- ZrTe3 (P21/m): G0W0 from r2SCAN narrowing of the bands at the Fermi level by G0W0 from r2SCAN -9 %, occupied bandwidth by G0W0 from r2SCAN 5.84 eV, quasiparticle weight Z at the Fermi level by G0W0 from r2SCAN 0.711
- Nb3O5F4 (C2/m): G0W0 from r2SCAN narrowing of the bands at the Fermi level by G0W0 from r2SCAN 3 %, occupied bandwidth by G0W0 from r2SCAN 0.37 eV, quasiparticle weight Z at the Fermi level by G0W0 from r2SCAN 0.55
- Ba4OF3 (R-3m): G0W0 from r2SCAN narrowing of the bands at the Fermi level by G0W0 from r2SCAN 8 %, occupied bandwidth by G0W0 from r2SCAN 1.41 eV, quasiparticle weight Z at the Fermi level by G0W0 from r2SCAN 0.638